Calculated properties

[r2SCAN] BaCaMg2In2 [P-3m1]: interband ε2 (3 eV) = 11, interband ε2 (5 eV) = 3.8
[r2SCAN] Sc4GeSbSe2 [No. 10]: unscreened plasma energy of free electrons = 3.57 eV, least unscreened plasma energy over polarisations = 3.46 eV, lowest plasmon = 17.18 eV, sunlight absorbed by an opaque piece = 59 %, daylight through a 10 nm film = 35 %, width of hyperbolic range = 0.00 eV